1. CdC₅ONH₅Cl₂ [C2/c]: r2SCAN+rVV10 conduction-band effective mass 4° off the bc-plane normal 2.0 m_e, conduction-band effective mass at 4° from the c axis 6.2 m_e, electron effective mass me* along the b direction 37 m_e
2. NbKSe₂ [P6₃/mmc]: r2SCAN effective mass of electrons in the (001) plane 1.1 m_e, c-axis electron effective mass 0.58 m_e
3. CmSeBr [P21/c]: r2SCAN+rVV10 conduction-band effective mass at 3° from the c axis 11 m_e, conduction-band effective mass 3° off the bc-plane normal 14 m_e, electron effective mass me* along the b direction 21 m_e
4. UTiCl6 [C2/m]: r2SCAN+U+rVV10 electron effective mass along [101] 0.42 m_e
5. Mo₃RbCs₂F₁₂ [R3̄m]: r2SCAN+U effective mass of electrons in the (001) plane 1.0 m_e, c-axis electron effective mass 49 m_e
6. V2Te2O7F2 [P-1]: r2SCAN+U+rVV10 electron effective mass in a direction tilted 5 degrees from the perpendicular to the ab plane 2.0 m_e, conduction-band effective mass 26° off the bc-plane normal 2.3 m_e, electron effective mass at 26° from the b axis 3.3 m_e
7. Ti₂Ni₃Te₃O₁₆ [Cm]: r2SCAN+U electron effective mass me* along the b direction 0.47 m_e, conduction-band effective mass 8° off the bc-plane normal 0.89 m_e, conduction-band effective mass at 8° from the c axis 1.5 m_e
8. Tl3F4 [R-3m]: r2SCAN effective mass of electrons in the (001) plane 1.8 m_e, c-axis electron effective mass 3.0 m_e
9. NaLiN₂O₆ [C2/c]: r2SCAN conduction-band effective mass 17° off the bc-plane normal 1.4 m_e, electron effective mass me* along the b direction 2.3 m_e, conduction-band effective mass at 17° from the c axis 7.2 m_e
10. TlCsI₄ [P2₁/c]: r2SCAN+rVV10 electron effective mass in a direction tilted 5 degrees from the perpendicular to the ab plane 0.41 m_e, electron m* at 5° relative to the a axis 0.97 m_e, electron effective mass me* along the b direction 1.9 m_e
11. AcSbBr₆ [C2/m]: r2SCAN+rVV10 electron effective mass along [101̄] 0.15 m_e, electron effective mass me* along the b direction 6.6 m_e, electron effective mass along [101] 11 m_e
12. PuBi₂Ba₃O₉ [P3̄m1]: r2SCAN effective mass of electrons in the (001) plane 27 m_e, c-axis electron effective mass 11 m_e